At the PBEsol level, Zn3CdS2Te2 (space group P3m1, trigonal) shows a conventional cell volume of 198.9 Å³, a number of atoms in the cell of 8 and a volume per atom of 24.86 Å³.
According to optB86b-vdW, Pb2ZnTi (space group P4/mmm, tetragonal) has a conventional cell volume (4 atoms) of 87.89 Å³.
At the r²SCAN level, bismuth oxyfluoride (space group Pbcm, orthorhombic) shows a conventional cell volume of 176.9 Å³ and a number of atoms in the cell of 12.
At the LDA level, CH4N2O (space group P4/nmm) shows a conventional cell volume (16 atoms) of 126.6 Å³ and a volume per atom of 7.911 Å³.